With DFT-LDA, we obtain for Mg₂O₄Pb in C2/m a unit-cell volume of 166.7 Å³ and a number of atoms in the cell of 14.
With DFT (PBEsol), we obtain for Cu₃NbSe₃Te in R3m a unit cell volume (hexagonal axes, 24 atoms) of 543.1 Å³.
With rSCAN, we obtain for K2SnF6 in P-3m1 a unit cell volume of 135.1 Å³ and a number of atoms in the cell of 9.
With r2SCAN meta-GGA, we obtain for Bi₂NaO₆Ta in Pa3̄ a unit-cell volume (40 atoms) of 631.6 Å³.
Calculations on CSi in Imm2 with GFN1-xTB (tight binding) yield a unit cell volume (Z = 4) of 97.06 Å³ and a volume per atom of 12.13 Å³.
With r2SCAN+rVV10, we obtain for KYZnTe3 in Cmcm a unit cell volume (24 atoms) of 777.6 Å³.
Calculations on Mo₂O₆TaTi in R3 with r2SCAN meta-GGA yield a volume of the conventional unit cell (hexagonal axes, 30 atoms) of 323.9 Å³.
Calculations on ilmenite-type NiO₃Ti with CHGNet 0.3.0 (machine-learned potential) (remark: not the ground state) yield a conventional cell volume (hexagonal axes) of 311.3 Å³ and a number of formula units Z of 6.
With GFN1-xTB (tight binding), we obtain for AlB3N3P in R3m a unit-cell volume (hexagonal axes, Z = 3) of 211.7 Å³ and a volume per atom of 8.822 Å³.
With r2SCAN+rVV10, we obtain for ScMoN2 in P63/mmc a unit cell volume (Z = 2) of 83.04 Å³ and a volume per atom of 10.38 Å³.
With r2SCAN meta-GGA, we obtain for Ga₃Ir₄Mn in R3̄m a unit-cell volume (hexagonal axes, 24 atoms) of 332.6 Å³ and a volume per atom of 13.86 Å³.
With r2SCAN meta-GGA, we obtain for Ag2ZnTeI2 in P3m1 a conventional cell volume (Z = 1) of 196.4 Å³ and a volume per atom of 32.74 Å³.
Calculations on Br₂Cl₄Ti₃ in P3m1 with SevenNet-0+D3(BJ) (machine-learned potential) yield a unit cell volume (9 atoms) of 188.7 Å³.
With r2SCAN+rVV10, we obtain for O₄Pb₂Se in C2/m a cell volume of 492.5 Å³ and a number of atoms in the cell of 28.
Calculations on Pd2RuF8 in C2/m with r2SCAN meta-GGA yield a volume of the conventional unit cell of 290.2 Å³ and a number of atoms in the cell of 22.
With DFT (PBEsol), we obtain for CoFe₂Mn₃Ni₂ in R3m (remark: doubtful) a unit cell volume (hexagonal axes, Z = 3) of 246.7 Å³.
Calculations on KPb2Cl5 in P21/c with DFT-LDA yield a unit cell volume of 806.4 Å³, a number of formula units Z of 4 and a volume per atom of 25.20 Å³.
With r2SCAN+rVV10, we obtain for Bi₁₆Ca₁₆CuMg₇ in P1 a conventional cell volume (Z = 1) of 1217 Å³.
With vdW-DF2, we obtain for Hg2Zn3SeS2Te2 in Cm a cell volume V of 591.1 Å³, a number of atoms in the cell of 20 and a volume per atom of 29.55 Å³.
Calculations on cubic O₂Zr in Fm3̄m with rVV10 yield a volume of the unit cell (Z = 4) of 136.2 Å³ and a volume per atom of 11.35 Å³.
With DFT (PBEsol), we obtain for As₂MgNa₂Zn in P4̄m2 a conventional cell volume of 127.3 Å³ and a number of formula units Z of 1.
With r2SCAN meta-GGA, we obtain for Ag₂GaZn in Fm3̄m a unit cell volume of 257.8 Å³ and a number of atoms in the cell of 16.
With r2SCAN meta-GGA, we obtain for Al₃Co₂La₃ in C2/m a cell volume V of 356.3 Å³, a number of formula units Z of 2 and a volume per atom of 22.27 Å³.
Calculations on Mg3ZnGa2P2N8 in P1 with HSE06 hybrid DFT yield a cell volume V of 173.9 Å³, a number of formula units Z of 1 and a volume per atom of 10.87 Å³.